The (001) surface of La6Fe9Al5 [I4/mcm] was studied in RPBE (remark: on (001), next to Al and La, at a higher saddle than the lowest, with the bond at 1.31 Å), where its N2 dissociation TS energy (RPBE) equals -0.543 eV.